| crystal | symmetry | functional | long-wavelength refractive index from DMFT |
|---|---|---|---|
| PtMnTeO₆ | P-31c, #163 | PBEsol+DMFT at 600 K with no U on the anions, paramagnetic, at long wavelengths | 2.48 |
| TiLa₃O₆ | Cmc2₁, #36 | r²SCAN+DMFT at 600 K with no U on the anions, paramagnetic, at long wavelengths | 2.41 |